First-principles data

Q: What does r2SCAN give for Rb2LiCrI6 (P-3m1)?
A: The magnetic moment per atom is 0.0 Bohr magnetons per atom.

Q: What does r²SCAN+U give for nickel gallate (NiGa2O4) (Imma)?
A: The cell volume per atom is 10 Å3/atom.

Q: What does r2SCAN give for RbB5C (P4/nmm)?
A: The low-frequency dielectric constant is 7.

Q: What does PBEsol give for ScAuGe (F-43m)?
A: The frequency of the lowest Γ-point optical mode (negative values denote imaginary frequencies) is 167.4 1/cm, the mean phonon thermal conductivity κ_ph at a temperature of 300 K is 14.89 W/m·K and the average lattice thermal conductivity of the isotopically pure crystal at 300 K is 15.00 W/m·K.

Task: estimate the r2SCAN result for Li2PdCu (Immm).
Answer: cell volume per atom 13 Å3/atom

Q: What does PET-OMat-S (machine-learned potential) give for Mo2NbCN2 (P3m1)?
A: The frequency of the lowest Γ-point optical mode (negative values denote imaginary frequencies) is 142.5 1/cm.

Q: What does PBE give for Rh2VGe (I4/mmm)?
A: The density is 9.83 g cm⁻³, the E_coh per atom is 5.62 eV/atom and the N(E_F) is 0.85 per eV per atom.

Q: What does PET-OMAD-S (machine-learned potential) give for Pb3CdTe4 (R-3m) (remark: without LO-TO splitting)?
A: The top zone-centre optical mode is 118 1/cm.

Task: estimate the r2SCAN result for HfGaAlSi (I-4m2).
Answer: density 7.78 g cm⁻³, E_coh per atom 4.73 eV/atom and N(E_F) 0.391 per eV per atom

Task: estimate the r2SCAN result for YPt2 (Cmcm).
Answer: magnetic moment per atom 0.0 Bohr magnetons per atom

Task: estimate the r²SCAN+rVV10 result for Cs2TlBiF6 (Fm-3m).
Answer: density 5.76 g cm⁻³ and E_coh per atom 3.81 eV/atom

Task: estimate the RPBE result for Y2Al3BN6 (P3m1).
Answer: calculated energy band gap 1.2 eV

Task: estimate the PBEsol+DMFT at 600 K result for CsNiWCl6 (Pmma) (double counting: following, kelvin: 600).
Answer: magnetic-ion PDOS normalized to the total DOS at the poorer DMFT gap edge (0 when the gap is absent or determined by a wide band) 0.0 %

Q: What does r²SCAN+rVV10 give for TaSCl (P63mc)?
A: The ΔE_f is -1.4 eV/atom.

Q: What does HSE06@PBE give for rutile hafnia?
A: The calculated energy band gap is 5.8 eV.
Experiment gives HfO2 (phase not stated) a band gap of 5.65 eV (300 K).

Q: What does r2SCAN give for YCuO3 (R-3c)?
A: The magnetic moment per atom is 0.0 Bohr magnetons per atom.